DFT results

At the rev-vdW-DF2 level, SbB2N3 (space group #194) shows a conventional cell volume of 139.9 Å³, a number of atoms in the cell of 12 and a volume per atom of 11.66 Å³.
According to PET-OMAD-S (machine-learned potential), Ru2Rh (space group #194) has a unit-cell volume of 80.09 Å³ and a number of formula units Z of 2.
According to DFT-LDA, Ga8P2As3Sb3 (space group #156) has a cell volume of 382.3 Å³ and a number of formula units Z of 1.
According to MACE-MPA-0 (machine-learned potential), HfTi2Rh3Ni2B (space group #38) has a unit cell volume (Z = 2) of 242.1 Å³ and a volume per atom of 13.45 Å³.
According to r²SCAN+U, ordered spinel NiMn3O8 has a unit cell volume of 513.6 Å³ and a number of formula units Z of 4.
According to r²SCAN+rVV10, LuY2Pd3Bi3 (space group I-4m2) has a unit cell volume of 437.2 Å³ and a number of formula units Z of 2.
According to sX-LDA, Cs2MgH4 (space group I4/mmm) has a cell volume V (Z = 2) of 247.5 Å³ and a volume per atom of 17.68 Å³.
According to r²SCAN+rVV10, Sr2CaAs2 (space group #164) has a volume of the unit cell of 153.0 Å³ and a number of atoms in the cell of 5.
At the rev-vdW-DF2 level, ZnSiP2 (space group #160) shows a unit cell volume (hexagonal axes) of 232.1 Å³ and a number of formula units Z of 3.
At the r²SCAN+U level, Rb2Fe4O7 (space group #162) shows a unit cell volume (13 atoms) of 166.9 Å³ and a volume per atom of 12.84 Å³.
At the r2SCAN meta-GGA level, Sr3Ca3V4O14 (space group #65) shows a cell volume V of 566.8 Å³ and a number of atoms in the cell of 48.
According to r2SCAN meta-GGA, CoMn4FeN4 (space group #65) has a volume of the conventional unit cell (20 atoms) of 203.4 Å³ and a volume per atom of 10.17 Å³.
According to r²SCAN+SOC, VW (space group Fd-3m) has a cell volume of 233.1 Å³, a number of atoms in the cell of 16 and a volume per atom of 14.57 Å³.
According to r2SCAN meta-GGA, ErPt2Cu (space group P4/mmm) has a volume of the unit cell (Z = 1) of 65.08 Å³.
At the DFT-LDA level, NiAs-type CrTe shows a unit cell volume (4 atoms) of 82.03 Å³.
At the r2SCAN meta-GGA level, MgAl3SbO8 (space group R-3m) shows a cell volume V (hexagonal axes) of 407.9 Å³ and a number of atoms in the cell of 39.
At the PET-OMAD-S (machine-learned potential) level, Al3Ga3P5As (space group P1) shows a cell volume (12 atoms) of 248.2 Å³.
At the r2SCAN meta-GGA level, GaGe2P (space group #122) shows a volume of the unit cell of 347.7 Å³ and a number of formula units Z of 4.
At the DFT-LDA level, SrAl2TiO6 (space group #121) shows a volume of the conventional unit cell of 190.5 Å³, a number of atoms in the cell of 20 and a volume per atom of 9.526 Å³.
At the RPBE level, CdZnS2 (space group #115) shows a cell volume of 95.07 Å³ and a number of formula units Z of 1.
According to r²SCAN+rVV10, Cs2PtTe2 (space group Immm) has a cell volume of 375.9 Å³ and a number of atoms in the cell of 10.
At the r²SCAN+rVV10 level, Y2TaTe5 (space group #2) shows a conventional cell volume of 1997 Å³ and a number of atoms in the cell of 64.
According to rev-vdW-DF2, Pb2SnI6 (space group #166) has a volume of the conventional unit cell (hexagonal axes, Z = 3) of 1128 Å³.
At the r2SCAN meta-GGA level, La2AgIn3 (space group #156) shows a unit cell volume of 167.1 Å³ and a number of formula units Z of 1.